Crystal  Space group  System  Functional  Result
Hf2FeP2  No. 194  -  r²SCAN  nearest neighbours (Fe–P) 2.24 Å; nearest neighbours (Hf–P) 2.63 Å
Sc3RuGa3  No. 12  99Ru Mössbauer effect  r²SCAN  isomer shift against Ru metal (Ru) -0.10 mm/s; quadrupole coupling (Ru) -0.65 mm/s; field gradient Vzz (Ru) -8.39 ×10²¹ V/m²; field gradient's asymmetry (Ru) 0.80